Calculated properties

amorphous Ge6Se60Te34 by r²SCAN+rVV10 (remark: a learned potential made the glass) → harmonic cV at 100 K 0.201 kJ/(kg K), harmonic cV at 150 K 0.229 kJ/(kg K), harmonic cV at 200 K 0.242 kJ/(kg K), harmonic cV at 250 K 0.249 kJ/(kg K), harmonic cV at room temperature 0.253 kJ/(kg K), harmonic cV at 400 K 0.257 kJ/(kg K)